Crystal, Space group, Theory, Calculated energy gap Eg in the insulating spin channel [eV]
orthorhombic Tl2Pu2Cl7, "Cmmm, no. 65", r2SCAN+rVV10, 4.11